Simulation summary

formula; space group; system; method; remark; result
Tl2SeCl4; P4/mmm, no. 123; (111) face; r²SCAN; -; surface ionisation energy 5.7 eV
niobium(110) on top of ζ-Fe2N-structured divanadium carbide (111); -; -; r²SCAN+rVV10; -; "interfacial work of separation 4.29 J/m²; work of adhesion (lesser of the work of separation and twice the metal surface energy) 4.29 J/m²; contact angle θ 43 deg; equilibrium interfacial distance d0 1.49 Å"
SrAg2F6; Cmcm; -; r²SCAN; -; "ratio of bulk to shear moduli (K/G) 3.05; speed of longitudinal sound waves 3.43 km s⁻¹; transverse wave speed cT 1.64 km s⁻¹; Debye sound velocity vD 1.84 km s⁻¹; Debye temperature (ΘD) 218 K; minimum phonon thermal conductivity 0.59 W/(m·K)"
Ca2Ge; Fm-3m; interstitial Ge, in the growth that favours it most; r²SCAN with HSE06 band edges; further charges may be stable; "ΔEf(q = +2) with the Fermi energy at the VBM 0.11 eV; ΔEf(q = +1) with the Fermi energy at the VBM 0.72 eV; ΔEf(q = 0) with the Fermi energy at the VBM 1.59 eV"
C12H10MnN4O10; C2/c, no. 15; -; r²SCAN+rVV10; -; "ratio of bulk to shear moduli (K/G) 1.90; speed of longitudinal sound waves 4.75 km s⁻¹; transverse wave speed cT 2.64 km s⁻¹; Debye sound velocity vD 2.94 km s⁻¹; Debye temperature (ΘD) 417 K; minimum phonon thermal conductivity 1.3 W/(m·K)"
Nb2GaAl; P21/m; -; r²SCAN; -; "ε1 at 633 nm 2.9; absorptive part ε2 of the complex permittivity for 633 nm light 20"
LiFe2IO6; R3; on the lattice of LiNi2IO6; HSE; -; magnetic moment 0.0 μ_B/atom
MgZnSn2As4; I-4, no. 82; -; r²SCAN + spin-orbit coupling; The undoped crystal's own electrons and holes change the coefficient by 10 μV/K or more up to 10¹⁹ per cm³ at 900 K, and the second set's often at heavier doping and lower temperature too. Those values hang on the gap, and on giving electrons and holes the same relaxation time. r2SCAN usually makes a gap too narrow. HSE06 gives these bands a gap of 0.93 eV; "Seebeck tensor component Saa at 300 K without doping -752 μV K⁻¹; Seebeck tensor component Saa at 600 K without doping -358 μV K⁻¹; Seebeck tensor component Saa at 900 K without doping -234 μV K⁻¹; Seebeck coefficient Sc of the undoped material at 300 K -742 μV K⁻¹; Seebeck coefficient Sc of the undoped material at 600 K -349 μV K⁻¹; Seebeck coefficient Sc of the undoped material at 900 K -217 μV K⁻¹"
OsRuFe2P8; C2/m, no. 12; +1% [001] uniaxial strain; r²SCAN; without LO-TO splitting; highest phonon wavenumber at q = 0 (without LO–TO splitting) 500 cm^-1
Sc4As3Se; P-6m2, no. 187; -; r²SCAN; -; formation energy per atom -1.7 eV per atom
La4GeAs2Se; P2/m, no. 10; -; r²SCAN+rVV10; -; D(EF) 0.13 per eV per atom
Ta8Pt; Fmmm, no. 69; -; r²SCAN; -; "second-order elastic constant C44 96.4 GPa; second-order elastic constant C55 59.0 GPa; second-order elastic constant C66 67.0 GPa"